DFT (PBEsol) run on PbCdTe2 (R-3m, #166) finished: volume of the conventional unit cell (hexagonal axes, 12 atoms) = 360.7 Å³
DFT (PBEsol) run on CuBiO4 (I-4, #82) finished: cell volume V (Z = 2) = 167.4 Å³
r2SCAN meta-GGA run on MgLa2SiO6 (R-3, #148) finished: unit cell volume (hexagonal axes, 30 atoms) = 331.1 Å³, volume per atom = 11.04 Å³
r2SCAN+rVV10 run on Na5AgAs2 (P6_3/mmc, #194) finished: unit cell volume = 395.5 Å³, number of atoms in the cell = 16, volume per atom = 24.72 Å³
GFN1-xTB (tight binding) run on rhombohedral MoS2 (remark: doubtful: it relaxed to a cell whose proportions differ from the given one's by over 8%) finished: conventional cell volume (hexagonal axes, Z = 3) = 160.1 Å³
HSE06 hybrid DFT run on Zr3SiO8 (I-42m, #121) finished: volume of the unit cell = 255.4 Å³, number of formula units Z = 2
WC run on simple cubic Sn finished: unit cell volume (1 atom) = 28.52 Å³
AM05 run on α-Mg3Sb2 finished: unit-cell volume (Z = 1) = 129.5 Å³
DFT (PBE) run on GeSnC2 (R3m, #160) finished: cell volume (hexagonal axes) = 177.8 Å³, number of atoms in the cell = 12
r2SCAN meta-GGA run on CaCu2Si (P6_3/mmc, #194) finished: cell volume V (8 atoms) = 141.9 Å³
r2SCAN meta-GGA run on BaLa2In2Se7 (Pbam, #55) finished: unit cell volume = 674.6 Å³, number of atoms in the cell = 24, volume per atom = 28.11 Å³
SevenNet-0 (machine-learned potential) run on Sc6AlGaO (F-43m, #216) finished: unit cell volume (Z = 4) = 667.6 Å³